Density: calculated and measured

Al2O3 (C2/m)
- calculated, DFT (r2SCAN): 3.17 g/cm³
- calculated, r2SCAN+U: 3.71 g/cm³
- expt.: 3.56 g/cm³ (θ, 293 K)
- expt.: 3600 kg/m³, or 3.6 g/cm³ (θ, approximate value)
- expt.: 3.69 g/cm³ (θ)

PuS (Fm-3m)
- calculated, DFT (PBEsol): 11.01 g/cm³
- calculated, DFT (PBE): 10.3 g/cm³
- expt.: 10.6 g/cm³ (NaCl type, from X-ray cell)
- expt.: 10.61 g/cm³ (x-ray)
- expt.: 10.58 g/cm³ (NaCl type)

Sm4Si2O7S3 (I41/amd)
- calculated, hybrid DFT (HSE06): 5.89 g/cm³
- expt.: 5.891 g/cm³ (single crystal, calculated from the X-ray cell)
- expt.: 5.89 g/cm³ (single crystal, calculated from the X-ray cell)

monoclinic CsSnCl3
- calculated, r2SCAN+rVV10: 3.59 g/cm³
- calculated, DFT (r2SCAN): 3.36 g/cm³
- calculated, DFT (PBEsol): 3.546 g/cm³
- expt.: 3.46 g/cm³ (monoclinic, single crystal, X-ray density)
- expt.: 3.45 g/cm³ (monoclinic, single crystal, directly measured density)

β-Sn (I41/amd)
- calculated, hybrid DFT (HSE06): 7.23 g/cm³
- calculated, DFT (PBE): 6.947 g/cm³
- calculated, DFT (r2SCAN): 7.15 g/cm³
- expt.: 7.28 g/cm³ (white tin, 293 K)
- expt.: 7.3 g/cm³ (white tin (β, body-centred tetragonal))
- expt.: 7.31 g/cm³ (white tin (tetragonal))

PaO (Fm-3m)
- calculated, DFT (r2SCAN): 13.78 g/cm³
- expt.: 13.4 g/cm³ (B1)
- expt.: 13.43 g/cm³ (NaCl type, X-ray density, X-ray powder diffraction)

LiCa4B3N6 (Im-3m)
- calculated, hybrid DFT (HSE06): 2.633 g/cm³
- calculated, DFT (r2SCAN): 2.65 g/cm³
- calculated, DFT (PBE): 2.6 g/cm³
- expt.: 2.615 g/cm³ (cubic, X-ray density)
- expt.: 2.626 g/cm³ (cubic, X-ray density)

XeF2 (I4/mmm)
- calculated, HSE06+D3: 4.072 g/cm³
- calculated, r2SCAN+D3(BJ): 4.488 g/cm³
- calculated, r2SCAN+D4: 4.47 g/cm³
- expt.: 4.32 g/cm³ (body-centred tetragonal, 298 K)